When the (101) surface of tetragonal NiCoYSi₂ (I4̄m2) (top layer Y, then Co) is calculated with r2SCAN meta-GGA, the work function is 2.47 eV. When the (100) surface of cubic Al₃InAs₄ (P4̄3m) (top layer Al (out of InAl), then 2 As, from the bulk band edges) is calculated with HSE06 hybrid DFT, the surface ionization energy is 6.14 eV. We ran r2SCAN+rVV10 on orthorhombic IrBaSb₂ (Cmcm) (remark: metallic, and in good metals electrons carry most of the heat) and found that its bulk over shear modulus is 2.13, its longitudinal sound speed is 3.72 km/s, its transverse sound speed is 2.00 km/s, its mean sound speed is 2.23 km/s, its Debye temperature is 221 K and its minimum lattice thermal conductivity is 0.48 W/(m K). When Pb(110) (Fm3̄m)/Sr₂GeSe₄(100) (Ama2) is calculated with r2SCAN+rVV10 with HSE06 band edges (remark: this method failed a lab check: a barrier's change between two metals on one substrate), the electron barrier is 0.537 eV and the hole barrier is 2.10 eV. When hexagonal SnGaBa (P6₃/mmc) is calculated with r2SCAN meta-GGA, the permittivity at 633 nm (ε1) is 8.6 and the permittivity at 633 nm (ε2) is 20. We ran r2SCAN meta-GGA on orthorhombic Cu₁₀CaBa (Pmmm) and found that its formation energy is -0.03 eV per atom. When tetragonal In₄Pd₄Mg₅ (I4/m) is calculated with r2SCAN meta-GGA, the permittivity at 633 nm (ε1) is -13 and the permittivity at 633 nm (ε2) is 14. We ran r2SCAN meta-GGA on Sc5Co2Rh (I4/mcm) and found that its formation energy is -0.38 eV per atom. When CaNbO4 (P-1) is calculated with r2SCAN meta-GGA (remark: without LO-TO splitting), the highest zone-center phonon is 968 cm⁻¹. We ran r2SCAN+rVV10 shifted to the HSE06 gap on rhombohedral GaYK₂Cl₆ (R3) and found that its refractive index at long wavelengths is 1.74, its electronic permittivity is 3.01, its refractive index at 589 nm is 1.78, its birefringence at long wavelengths is 0.017, its birefringence at 589 nm is 0.018 and its Abbe number is 26. When Zr3Ag2Ga4 (C2/m) is calculated with r2SCAN meta-GGA, the interband ε2 (0.5 eV) is 36, the interband ε2 (0.75 eV) is 28, the interband ε2 (1 eV) is 26, the interband ε2 (1.25 eV) is 25, the interband ε2 (1.5 eV) is 23 and the interband ε2 (2 eV) is 18. We ran r2SCAN meta-GGA on a neutral nitrogen-site vacancy in orthorhombic manganese silicon nitride (Pna2₁) (4a position, fractional coordinates 0.05, 0.59, 0.34, nitrogen-rich environment) and found that its unrelaxed formation energy is 5.18 eV and its change of net moment is 1 μB. When orthorhombic TiZrZn₂N₄ (Pmc2₁) is calculated with r2SCAN meta-GGA, the calculated band gap is 2.75 eV. We ran r2SCAN meta-GGA on rhombohedral Ga₂ZnMgSc₄ (R3̄m) (remark: metallic, and in good metals electrons carry most of the heat) and found that its bulk over shear modulus is 1.63, its longitudinal sound speed is 5.62 km/s, its transverse sound speed is 3.27 km/s, its mean sound speed is 3.62 km/s, its Debye temperature is 402 K and its minimum lattice thermal conductivity is 0.94 W/(m K). When tetragonal Ni₇W (I4/mmm) is calculated with DFT (PBEsol), the lattice constant a is 3.550 Å, the lattice constant c is 13.90 Å, the density is 11.27 g/cm³ and the mean distance to the nearest neighbour is 2.457 Å. We ran r2SCAN with HSE06 band edges on interstitial Sb in SbP5O14 (Pnma) (remark: further charges may be stable) and found that its transition level above valence band (+5/+3) is 1.47 eV, its transition level below conduction band (+5/+3) is 4.86 eV, its transition level above valence band (+3/+1) is 3.34 eV and its transition level below conduction band (+3/+1) is 2.98 eV.